- Th2Te5 in Cmcm: r²SCAN+D4 width of the photon-energy range with indefinite permittivity 0.62 eV, C* 3, L* value 63, CIELAB a* 2, b* (yellowness/blueness) -3, minimum plasma frequency over polarization directions 0.23 eV